Calculated properties

Formula & Symmetry & Functional & Number of electrons in occupied 2p states per O atom & Band center ε_2p − E$_{VBM}$ of occupied O states [eV] \\
\hline
tetragonal Rb$_{2}$AmO$_{4}$ & I4/mmm, tetragonal & r2SCAN & 4.7 & -2.63 \\